DFT results

When CaRb2F4 (I4/mmm, #139) is calculated with DFT-r2SCAN, the energy above hull is 6 meV/atom, the cohesive energy is 4.49 eV/atom and the density is 3.48 g/cm³.
We ran DFT-r2SCAN on a dilute Au dopant in WC-type NbN (remark: it replaces Nb; with a chemical potential of -1.63 eV for the replaced atom) and found that its heat of solution from its element is 4.12 eV.
When Co3AgBa2F12 (C2/m, #12) is calculated with r²SCAN+U, the computed least direct gap is 0.91 eV.
We ran DFT-HSE06 on RbK2Br3 (P-3m1) and found that its computed least direct gap is 5.61 eV, its computed band gap with spin-orbit coupling is 5.44 eV and its computed least direct gap with spin-orbit coupling is 5.44 eV.
When SnHf6C (R-3, #148) is calculated with MS0 (remark: doubtful: it includes the strain energy of another functional's geometry), the energy of formation is -0.35 eV/atom.
When PbFe7 (I4/mmm, #139) is calculated with PBEsol+DMFT, the largest lasting moment of a d shell in the paramagnet is 2.384 μB and the largest instantaneous moment of a d shell is 2.627 μB.
When Pd6La2Sb (C2/m, #12) is calculated with DFT-r2SCAN, the shear modulus is 28.3 GPa, the Young's modulus is 78.5 GPa, the Poisson ratio is 0.39, the density is 9.55 g/cm³, the hydrostatic bulk modulus is 116 GPa and the universal anisotropy index is 0.49.
When Tc2NaBr8 (P-1, #2) is calculated with r²SCAN+rVV10, the hole mass (at 10° from a) is 7.0 m_e and the hole mass (at 8° from [11−1]) is 37 m_e.
When Hg3MgS3Se (R3m, #160) is calculated with DFT-HSE06, the computed band gap is 0.51 eV.
We ran r²SCAN+rVV10 on TlRbBr2 (P4/mmm, #123) and found that its elastic constant (C11) is 39.8 GPa, its elastic constant (C12) is 17.3 GPa, its elastic constant (C13) is 13.6 GPa, its elastic constant (C33) is 44.1 GPa, its elastic constant (C44) is 10.7 GPa and its elastic constant (C66) is 15.7 GPa.
We ran DFT-r2SCAN on PrRu2Si2 (I4/mmm) (remark: 4f levels left out) and found that its computed band gap is 0.00 eV.
We ran r²SCAN+D3(BJ) on CdHgZn2S4 (I-42m) and found that its hole mass (harmonic mean over directions) is 0.328 m_e.
We ran r²SCAN with HSE06 band edges on C replacing As in BiIr2Ti2As (Pm, #6) (lattice site 1a (0.99 0 0.51), growth environment most favourable for its incorporation) (remark: further charges may be stable) and found that its formation energy with Fermi level in mid gap is 4.98 eV.
When GaGeI3 (Cmcm) is calculated with r²SCAN+rVV10, the energy of formation is -0.28 eV/atom.
We ran DFT-r2SCAN on Al4GaPt3La2 (P-4m2, #115) and found that its unscreened plasma energy of free electrons is 4.24 eV, its least unscreened plasma energy over polarisations is 2.51 eV, its lowest plasmon is 14.15 eV, its plasmonic quality −ε1/ε2 at 633 nm is 0.58, its sunlight absorbed by an opaque piece is 39 % and its daylight through a 10 nm film is 33 %.
We ran DFT-r2SCAN on Al3InZn4La2 (P-4m2, #115) and found that its mean Bader charge (La) is 1.42 e, its mean Bader charge (Zn) is -1.04 e, its mean Bader charge (In) is -0.34 e and its mean Bader charge (Al) is 0.55 e.
When Ir3CeSi2 (P6/mmm, #191) is calculated with DFT-r2SCAN, the states at the Fermi level is 0.62 per eV per atom.
When Cs2PdH4F10 (P21/c) is calculated with DFT-r2SCAN, the electrons per atom (filled shells, Cs 5p) is 6.0, the band centre from the valence band top (filled shells, Cs 5p) is -4.35 eV, the electrons per atom (filled shells, Pd 4d) is 7.5, the band centre from the valence band top (filled shells, Pd 4d) is -3.12 eV, the electrons per atom (filled shells, H 1s) is 0.3 and the band centre from the valence band top (filled shells, H 1s) is -5.98 eV.
We ran r²SCAN with spin–orbit coupling on PuBaCs2O6 (Fm-3m, #225) and found that its valence spin splitting is 0.00 meV, its valence spin splitting coefficient α is 0.00 eV Å, its conduction spin splitting is 0.00 meV and its conduction spin splitting coefficient α is 0.00 eV Å.
We ran r²SCAN shifted to the HSE06 gap with spin–orbit coupling on Pb2O2HI (C2/m, #12) and found that its refractive index at long wavelengths is 2.19, its electronic permittivity is 4.80, its refractive index at 589 nm is 2.35, its birefringence at long wavelengths is 0.306, its birefringence at 589 nm is 0.419 and its onset of direct absorption at 1 per μm is 2.82 eV.
We ran DFT-r2SCAN on Hf6RhGa2 (P-62m) and found that its volume is 19.6 Å³/atom.
We ran DFT-HSE06 on GeSiS4 (I-4, #82) and found that its computed band gap is 3.71 eV.
When amorphous Sm0.9Nb0.1O1.6 on GaN is calculated with DFT-r2SCAN (remark: a learned potential made the glass), the insulator density is 6.790 g/cm³ and the insulator's optical permittivity is 4.019.
We ran r²SCAN+rVV10 on SmKCs2Cl6 (Fm-3m, #225) and found that its mean electron mass is 1.50 m_e.
We ran r²SCAN+U+rVV10 on MoAgRb2Br6 (R-3m, #166) and found that its mean Bader basin volume (Rb) is 30.6 Å³, its mean Bader basin volume (Ag) is 18.5 Å³, its mean Bader basin volume (Mo) is 15.0 Å³ and its mean Bader basin volume (Br) is 36.6 Å³.
We ran r²SCAN with HSE06 band edges on a vacancy on the H sublattice in K2SnN6H12 (R-3, #148) (18f site at (0.04, 0.76, 0.3), in equilibrium with the host's decomposition products) and found that its formation energy with Fermi level at valence band top (charge +1) is 0.09 eV, its formation energy with Fermi level at valence band top (charge 0) is 1.91 eV and its formation energy with Fermi level at valence band top (charge -1) is 4.63 eV.
We ran r²SCAN with HSE06 band edges on LaGa2 on top of Ge(001) (remark: this method failed its lab check) and found that its electron barrier is 0.32 eV and its hole barrier is 0.33 eV.
We ran r²SCAN with spin–orbit coupling on conduction electrons in Nb2Sr2O7 (C2/m, #12) and found that its highest power factor over relaxation time (300 K) is 20 ×10¹⁰ W/(m K² s), its highest power factor over relaxation time (600 K) is 20 ×10¹⁰ W/(m K² s) and its highest power factor over relaxation time (900 K) is 18 ×10¹⁰ W/(m K² s).
When AlMgLa2Te5 (Cmc21, #36) is calculated with r²SCAN+rVV10, the field gradient Vzz (Mg) is 0.28 ×10²¹ V/m², the field gradient's asymmetry (Mg) is 0.27, the quadrupole coupling size (Mg) is 1.33 MHz, the highest NQR line (Mg) is 0.393 MHz, the field gradient Vzz (Al) is -0.83 ×10²¹ V/m² and the field gradient's asymmetry (Al) is 0.55.
When Ir5Fe (Amm2, #38) is calculated with DFT-r2SCAN, the elastic constant (C11) is 589 GPa, the elastic constant (C12) is 206 GPa, the elastic constant (C13) is 218 GPa, the elastic constant (C22) is 580 GPa, the elastic constant (C23) is 203 GPa and the elastic constant (C33) is 553 GPa.
We ran PET-MAD-S 1.6 (machine-learned potential) on InCu3Pd2 (P-62m, #189) and found that its bulk modulus is 98 GPa.
We ran r²SCAN+U on Ba2MnZrO6 (Fm-3m) and found that its volume is 13.2 Å³/atom.